Computed values

r2SCAN predicts that the (110) surface of Ti5VC3 in C2/m (ending in Ti over Ti and 2 C) has a mean tensile surface stress (τ_11 + τ_22)/2 of 1.5 N/m.
HSE06+SOC gives holes in Li2BaMg2Si2 in R-3m a highest power factor normalised by the relaxation time at 600 K with a Seebeck coefficient of magnitude no less than 100 microvolts per K of 15 ×10¹⁰ W/(m K² s) and a highest power factor normalised by the relaxation time at 900 K with a Seebeck coefficient of magnitude no less than 100 microvolts per K of 24 ×10¹⁰ W/(m K² s).
r²SCAN+rVV10 with HSE06 band edges gives interstitial H in boron disulfide in P21/c (in the growth that favours it most) an E_form at the VBM (q = +1) of 0.72 eV, an E_form at the VBM (q = 0) of 1.97 eV and an E_form at the VBM (q = -1) of 3.29 eV.
r2SCAN predicts that NaAgGeF6 in P-31c has a n(Ag 4d) per atom summed over filled states of 10, a normalized first moment of the occupied Ag 4d projected density of states about the VBM of -0.53 eV, a n(Ge 4s) per atom summed over filled states of 0.5, a normalized first moment of the occupied Ge 4s projected density of states about the VBM of -8.86 eV, a n(Ge 4p) per atom summed over filled states of 0.7 and a normalized first moment of the occupied Ge 4p projected density of states about the VBM of -6.16 eV.
r2SCAN predicts that CsGdCdO3 in Cmcm has a d_NN(Cd–O) of 2.09 Å, a d_NN(Gd–O) of 2.36 Å and a d_NN(Cs–O) of 2.95 Å.
r2SCAN gives Rb2TlGaF6 in Fm-3m a m_e* (DOS) of 2.1 m₀, an effective density of states in the conduction band at 300 K of 7.7e+19 cm⁻³, an energy difference between the first and second conduction bands of 1.29 eV, an effective hole mass of 1.5 m₀, a hole DOS mass m_dh of 4.5 m₀ and an effective density of states in the valence band at 300 K of 2.4e+20 cm⁻³.
PBEsol predicts that Sc2In2AlN5 in R3m (on the lattice of Sc2Ga2AlN5) has a static relative permittivity of 24.
HSE06+SOC predicts that conduction electrons in LaCuW2O8 in P-1 has a Seebeck coefficient at 900 K and a carrier concentration of 1e+18 cm⁻³ of -739 μV/K, a Seebeck coefficient at 900 K and a carrier concentration of 1e+19 cm⁻³ of -541 μV/K, a Seebeck coefficient at 900 K and a carrier concentration of 1e+20 cm⁻³ of -343 μV/K and a Seebeck coefficient at 900 K and a carrier concentration of 1e+21 cm⁻³ of -150 μV/K.
r2SCAN gives Nb2MnRu3 in P63/mmc a density of electronic states at ε_F of 1.03 per eV per atom.
r2SCAN predicts that LaYSc2 in Amm2 has a density of electronic states at ε_F of 1.01 per eV per atom.
r2SCAN predicts that a neutral Si vacancy in Hf2CuSi4 in Cmcm (site 4c at 0 0.48 0.25, Si-rich) has an unrelaxed formation energy E_f of 1.47 eV and a variation of the total magnetic moment of 0.0 Bohr magnetons.
r²SCAN+rVV10 predicts that C18H15N3O in P21 has a VB1–VB2 splitting of 0.07 eV.